Calculated properties

| formula | space group | system | theory | remark | result |
|---|---|---|---|---|---|
| Ti5Se4 (100) [I4/m]/AlN (10-10) [P63mc], fit 2 | - | - | r2SCAN+rVV10 | - | minimum atom–atom distance between film and substrate 2.10 Å; interface dipole -0.506 eV |
| Ti6Ga2O | Fm-3m, no. 225 | - | MACE-MPA-0 (machine-learned potential) | - | frequency of the lowest Γ-point optical mode (negative values denote imaginary frequencies) 100.1 cm⁻¹ |
| amorphous Si81Al19 oxynitride with 50% N | - | - | r2SCAN+rVV10 | a learned potential made the glass | harmonic heat capacity at 100 K 0.202 kJ/(kg K); harmonic heat capacity at 150 K 0.357 kJ/(kg K); harmonic heat capacity at 200 K 0.496 kJ/(kg K); harmonic heat capacity at 250 K 0.616 kJ/(kg K); harmonic heat capacity at 300 K 0.717 kJ/(kg K); harmonic heat capacity at 400 K 0.869 kJ/(kg K) |
| PtSn2 | Pnnm, no. 58 | - | DFT (r2SCAN) | - | number of 5d electrons per platinum atom in filled states 9.0; mean energy of the filled platinum 5d states measured from the Fermi level -3.64 eV; number of 5s electrons per tin atom in filled states 1.6; mean energy of the filled tin 5s states measured from the Fermi level -7.09 eV; number of 5p electrons per tin atom in filled states 2.4; mean energy of the filled tin 5p states measured from the Fermi level -3.09 eV |
| In2Se2S | I41md, no. 109 | - | r2SCAN+rVV10 | - | D_calc 4.23 g/cc; energy relative to the most stable decomposition products 86 meV/atom; E_coh 3.38 eV/atom |
| Fe3InSnS2 | R-3m | - | DFT (r2SCAN) | - | number of 3d electrons per iron atom in filled states 6.7; mean energy of the filled iron 3d states measured from the Fermi level -2.81 eV; number of 5s electrons per indium atom in filled states 1.4; mean energy of the filled indium 5s states measured from the Fermi level -5.44 eV; number of 5p electrons per indium atom in filled states 2.0; number of 5s electrons per tin atom in filled states 1.6 |
| AgZnInTe3 | C2221, no. 20 | - | DFT (r2SCAN) | - | D_calc 5.78 g/cc; energy relative to the most stable decomposition products 11 meV/atom; E_coh 2.69 eV/atom |
| amorphous Si88Ti12 oxide | - | - | r2SCAN+rVV10 | a learned potential made the glass; the cells have voids | harmonic heat capacity at 500 K 0.945 kJ/(kg K); harmonic heat capacity at 600 K 1.01 kJ/(kg K) |
| MnRuAl | P4/nmm | - | hybrid DFT (HSE06) | - | C33 364.0 GPa; C44 186.4 GPa; Poisson's ratio (Voigt–Reuss–Hill average) 0.242; longitudinal sound speed in the polycrystalline material 7.201 km/s; transverse elastic wave velocity in the polycrystal 4.203 km/s; Debye temperature from elastic wave velocities 601.8 K |
| Ba4PbSn3O12 | Im-3m, no. 229 | - | DFT (PBEsol) | - | average DOS within approximately ±0.4 eV of the Fermi level 0.264 states/eV per atom |
| ZrSi | Cmmm, no. 65 | at the lattice parameters of TaSi | DFT (r2SCAN) | - | mean NN distance 2.585 Å; average Zr-site bond length (12 nearest neighbors) 2.839 Å |
| HfV2O6 | Pbcn | - | r2SCAN+U with the gap of HSE06, with independent particles | - | film k at 193 nm 1.13; optical constant n of the film at a wavelength of 193 nm 2.42 |
| WCr3B4 | Imm2, no. 44 | - | DFT (r2SCAN) | - | worst-axis ρ0λ 29.4 ×10⁻¹⁶ Ω m² |
| SrGa2S4 | Cccm, no. 66 | electron carriers | r2SCAN + SOC | - | Seebeck coefficient at 900 K and a carrier concentration of 1e+18 cm⁻³ -588 μV K⁻¹; Seebeck coefficient at 900 K and a carrier concentration of 1e+19 cm⁻³ -392 μV K⁻¹; Seebeck coefficient at 900 K and a carrier concentration of 1e+20 cm⁻³ -215 μV K⁻¹; Seebeck coefficient at 900 K and a carrier concentration of 1e+21 cm⁻³ -85 μV K⁻¹ |
| CuPd2Se2 | Ibam, no. 72 | - | DFT (r2SCAN) | - | unscreened plasma frequency 3.24 eV; root-mean-square Fermi velocity 2.81 ×10⁵ m/s; resistivity–mean free path product (ρλ) 15.9 ×10⁻¹⁶ Ω m²; minimum plasma frequency 2.29 eV; maximum Drude plasma frequency 3.87 eV; ρ × λ (best axis) 13.9 ×10⁻¹⁶ Ω m² |
| Pd9BiSb2 | P4/mmm, no. 123 | - | DFT (r2SCAN) | - | ⟨q_Bader⟩(Pd) -0.21 e; ⟨q_Bader⟩(Bi) 0.63 e; ⟨q_Bader⟩(Sb) 0.61 e |
| Ni3Cu3Al2 | P3m1, no. 156 | - | DFT-LDA | doubtful: it includes the strain energy of another functional's geometry | formation enthalpy -0.04 eV/atom |
| NaYIn2Br6 | R3, no. 146 | - | DFT (PBEsol) | - | frequency of the lowest Γ-point optical mode (negative values denote imaginary frequencies) 38.78 cm⁻¹; orientationally averaged electronic relative permittivity εr,∞ 4.108; static refractive index n(0) averaged over directions 2.027; optical anisotropy Δn (ne − no) -0.051 |
| MgB2O4 | C2/c, no. 15 | holes | r2SCAN + SOC | - | Seebeck coefficient at 300 K and a carrier concentration of 1e+18 cm⁻³ 777 μV K⁻¹; Seebeck coefficient at 300 K and a carrier concentration of 1e+19 cm⁻³ 578 μV K⁻¹; Seebeck coefficient at 300 K and a carrier concentration of 1e+20 cm⁻³ 380 μV K⁻¹; Seebeck coefficient at 300 K and a carrier concentration of 1e+21 cm⁻³ 186 μV K⁻¹ |
| YMg3Rh8 | R3m | - | DFT (r2SCAN) | - | absorptive part of the interband relative permittivity at 0.5 eV 68; absorptive part of the interband relative permittivity at 0.75 eV 60; absorptive part of the interband relative permittivity at 1 eV 61; absorptive part of the interband relative permittivity at 1.25 eV 48; absorptive part of the interband relative permittivity at 1.5 eV 55; absorptive part of the interband relative permittivity at 2 eV 23 |
| CdZn3S2Te2 | Pm, no. 6 | - | hybrid DFT (HSE06) | without LO-TO splitting | maximum zone-center phonon frequency (no LO-TO splitting) 292 cm⁻¹ |
| SrCdB2O5 | C2/c, no. 15 | - | DFT (r2SCAN) | - | Sr a-axis RMS displacement at 298 K 0.089 Å; Sr rms displacement from equilibrium along b, ⟨u_b²⟩^(1/2), at 298 K 0.086 Å; r.m.s. amplitude of thermal vibration of Sr along the c-axis at T = 298 K 0.091 Å; Cd a-axis RMS displacement at 298 K 0.089 Å; Cd rms displacement from equilibrium along b, ⟨u_b²⟩^(1/2), at 298 K 0.081 Å; r.m.s. amplitude of thermal vibration of Cd along the c-axis at T = 298 K 0.084 Å |
| TaSi4C5 | Cm, no. 8 | - | DFT (r2SCAN) | - | average DOS within approximately ±0.2 eV of the Fermi level 0.200 states/eV per atom |
| Ba2As | Fm-3m, no. 225 | - | rev-vdW-DF2 | - | formation enthalpy -0.93 eV/atom |
| NaRuO3 | P-31c, no. 163 | - | DFT (r2SCAN) | - | cell volume per atom 12.3 Å^3/atom |
| BaZn(BO3)F | P-6, no. 174 | B-site vacancy | r2SCAN with HSE06 band edges | further charges may be stable | (-3/-1) charge transition level above the VBM 3.31 eV; (-3/-1) charge transition level below the CBM 2.17 eV |
| SrIr2P2 | P3221, no. 154 | (10-12) surface | DFT (r2SCAN) | - | surface energy 1.34 J/m^2 |
| MnFeS2 | P-4m2, no. 115 | - | r2SCAN+rVV10 | - | cell volume per atom 19.0 Å^3/atom |
| PdSn in contact with Si (111) | - | - | r2SCAN with HSE06 band edges | this method failed its lab check | electron Schottky barrier 0.66 eV; hole Schottky barrier 0.46 eV |
| Ca2HfZrO6 | P21/c, no. 14 | Li-on-Ca substitution, at the defect's most favorable μ limit | r2SCAN with HSE06 band edges | - | formation energy with the Fermi level at midgap 0.00 eV |
| Rb2Hg2PtBr8 | C2/m, no. 12 | - | r2SCAN+rVV10 | - | Vzz(Rb) -2.36 ×10²¹ V/m²; Rb quadrupolar asymmetry parameter ηQ 0.39; absolute value of eQV_zz/h at the rubidium nucleus 7.61 MHz; position of the highest-frequency peak in the rubidium NQR spectrum 3.90 MHz |
| melt-quenched amorphous HfO2-Nb2O5 (molar ratio 85.7:14.3) | - | - | r2SCAN+rVV10 | a learned potential made the glass | average Z*(Hf) 5.11 e; average Z*(Nb) 5.80 e; average Z*(O) -2.49 e |